{"formula": "Au₂CrO₂", "sg": "P-3m1, #164", "case": "-0.5% biaxial strain parallel to (0001)", "xc": "GGA-PBEsol", "lowest optical phonon at the zone centre (negative if imaginary) [cm⁻¹]": 24.07}
{"formula": "Hf₃BN₂", "sg": "Immm, #71", "xc": "PET-OMAD-S (machine-learned potential)", "lowest optical phonon at the zone centre (negative if imaginary) [cm⁻¹]": 123.2}
{"formula": "Cs₂SrCdCl₆", "sg": "Fm-3m, #225", "xc": "r2SCAN+D4", "lowest optical phonon at the zone centre (negative if imaginary) [cm⁻¹]": -26.87, "mean electronic relative permittivity": 2.742, "long-wavelength refractive index (mean over directions)": 1.656, "birefringence (extraordinary less ordinary index)": 0.000}
{"formula": "Sc4Al3N7", "sg": "R3m", "xc": "r²SCAN", "lowest optical phonon at the zone centre (negative if imaginary) [cm⁻¹]": 100.1}
{"formula": "Cs₂CaMgAs₂", "sg": "P-4m2, #115", "xc": "r²SCAN", "lowest optical phonon at the zone centre (negative if imaginary) [cm⁻¹]": 51.88, "mean electronic relative permittivity": 5.910, "long-wavelength refractive index (mean over directions)": 2.431}
{"formula": "HfNb₄", "sg": "C2/m, #12", "xc": "r²SCAN", "lowest optical phonon at the zone centre (negative if imaginary) [cm⁻¹]": 52.11}
{"formula": "TiSn₂O₆", "sg": "P-31m, #162", "xc": "rigid-ion Morse (force field)", "lowest optical phonon at the zone centre (negative if imaginary) [cm⁻¹]": 110.1}
{"formula": "Sr₂Bi₂O₇", "sg": "Imma, #74", "case": "-1% biaxial strain parallel to (010)", "xc": "r²SCAN", "lowest optical phonon at the zone centre (negative if imaginary) [cm⁻¹]": 52.82}
{"formula": "Nb₂Mn₃Sn", "sg": "R-3m, #166", "xc": "HSE", "remark": "doubtful", "lowest optical phonon at the zone centre (negative if imaginary) [cm⁻¹]": -59.52}
{"formula": "GaAl₄PAs₄", "sg": "Imm2, #44", "xc": "MACE-MPA-0 (machine-learned potential)", "lowest optical phonon at the zone centre (negative if imaginary) [cm⁻¹]": 67.51}
{"formula": "Li2AgSbS4", "sg": "I-42m", "xc": "MACE-MPA-0 (machine-learned potential)", "lowest optical phonon at the zone centre (negative if imaginary) [cm⁻¹]": 56.18}
{"formula": "RbTlPb₂Cl₆", "sg": "R3, #146", "xc": "GGA-PBEsol", "lowest optical phonon at the zone centre (negative if imaginary) [cm⁻¹]": 38.72, "mean electronic relative permittivity": 3.923, "long-wavelength refractive index (mean over directions)": 1.981}
{"formula": "rhombohedral KNbO₃", "sg": "R3m, #160", "case": "+0.5% axial strain in the [1-100] direction", "xc": "GGA-PBEsol", "remark": "doubtful: the cells may differ in a second way, such as a distortion that only some of them made, so their differences needn't come from the stated change", "lowest optical phonon at the zone centre (negative if imaginary) [cm⁻¹]": 176.7, "mean lattice thermal conductivity at 300 K [W/(m K)]": 8.271, "lattice thermal conductivity across the c axis at 300 K [W/(m K)]": 8.062, "lattice thermal conductivity along the c axis at 300 K [W/(m K)]": 8.689, "mean lattice thermal conductivity at 300 K with a single isotope of each element [W/(m K)]": 8.316, "observed": "unstrained KNbO3 (orthorhombic, Amm2): thermal conductivity 4 W/(m K)"}
{"formula": "AgInSe2", "sg": "R-3m", "xc": "HSE", "lowest optical phonon at the zone centre (negative if imaginary) [cm⁻¹]": 34.05}
{"formula": "MnRuP₄", "sg": "P2/m, #10", "case": "lattice parameters set to MnRuAs₄ values", "xc": "r²SCAN", "remark": "doubtful", "lowest optical phonon at the zone centre (negative if imaginary) [cm⁻¹]": 144.8}
{"formula": "Rb₂Li₄PSb", "sg": "Pmm2, #25", "xc": "PBEsol+D4", "lowest optical phonon at the zone centre (negative if imaginary) [cm⁻¹]": 41.19}
{"formula": "open-framework Si (Si24)", "xc": "DFT-LDA", "lowest optical phonon at the zone centre (negative if imaginary) [cm⁻¹]": 54.23}
{"formula": "AgInTe₂O₈", "sg": "C2/m, #12", "case": "-1.5% biaxial strain parallel to (001)", "xc": "HSE", "lowest optical phonon at the zone centre (negative if imaginary) [cm⁻¹]": 36.25}
{"formula": "MgZr3N", "sg": "Pmmm", "case": "-2.4% uniaxial strain along [100]", "xc": "PET-OMAD-S (machine-learned potential)", "lowest optical phonon at the zone centre (negative if imaginary) [cm⁻¹]": 133.7}
{"formula": "Ti₃InB", "sg": "Pm-3m, #221", "xc": "DFT-LDA", "lowest optical phonon at the zone centre (negative if imaginary) [cm⁻¹]": 153.8}
{"formula": "KNaAsH", "sg": "P3m1, #156", "xc": "HISS", "lowest optical phonon at the zone centre (negative if imaginary) [cm⁻¹]": 59.86}
{"formula": "ZrZnInAl", "sg": "Pmmm", "xc": "HSE", "lowest optical phonon at the zone centre (negative if imaginary) [cm⁻¹]": 124.2}
{"formula": "Pb₃S₂Se", "sg": "P-3m1, #164", "xc": "GGA-PBEsol", "lowest optical phonon at the zone centre (negative if imaginary) [cm⁻¹]": 45.57, "mean lattice thermal conductivity at 300 K [W/(m K)]": 1.508, "lattice thermal conductivity across the c axis at 300 K [W/(m K)]": 1.466, "mean lattice thermal conductivity at 300 K with a single isotope of each element [W/(m K)]": 1.510}
{"formula": "Ba₂CoZnO₂Se₂", "sg": "P3m1, #156", "xc": "SevenNet-0 (machine-learned potential)", "remark": "not the ground state", "lowest optical phonon at the zone centre (negative if imaginary) [cm⁻¹]": 41.47}
{"formula": "La₃Zn₂Ga", "sg": "P4/mmm, #123", "case": "+0.75% biaxial strain parallel to (100)", "xc": "r²SCAN", "lowest optical phonon at the zone centre (negative if imaginary) [cm⁻¹]": 57.87}
{"formula": "β-HgI₂", "case": "under 1 GPa", "xc": "PBEsol+D3(BJ)", "remark": "doubtful", "lowest optical phonon at the zone centre (negative if imaginary) [cm⁻¹]": 26.55}
{"formula": "IrZnGa", "sg": "P-62m", "xc": "GGA-PBEsol", "lowest optical phonon at the zone centre (negative if imaginary) [cm⁻¹]": 62.79, "resistivity from phonons at 300 K (in the basal plane) [μΩ cm]": 18.00, "resistivity from phonons at 300 K (along c) [μΩ cm]": 39.10, "electron-phonon coupling constant λ": 0.495, "electrons' mean free path at 300 K [nm]": 6.268}
{"formula": "ZnCdP₄", "sg": "Pc, #7", "case": "[010]–[001] shear strain: +4.5%", "xc": "r²SCAN", "lowest optical phonon at the zone centre (negative if imaginary) [cm⁻¹]": 67.35, "mean electronic relative permittivity": 8.998, "long-wavelength refractive index (mean over directions)": 3.000}
{"formula": "Li2InGaO4", "sg": "I-4", "case": "at 6 GPa", "xc": "HSE", "lowest optical phonon at the zone centre (negative if imaginary) [cm⁻¹]": 156.7}
{"formula": "Al₃Ni₂", "sg": "Immm, #71", "xc": "GGA-PBEsol", "lowest optical phonon at the zone centre (negative if imaginary) [cm⁻¹]": 90.69}
{"formula": "TaTiMo₄", "sg": "P-3m1, #164", "xc": "PET-OMat-S (machine-learned potential)", "lowest optical phonon at the zone centre (negative if imaginary) [cm⁻¹]": 146.5}
{"formula": "AuBiW₂O₈", "sg": "I-4, #82", "xc": "r²SCAN", "lowest optical phonon at the zone centre (negative if imaginary) [cm⁻¹]": 44.12, "mean electronic relative permittivity": 5.487, "long-wavelength refractive index (mean over directions)": 2.342, "birefringence (extraordinary less ordinary index)": -0.091}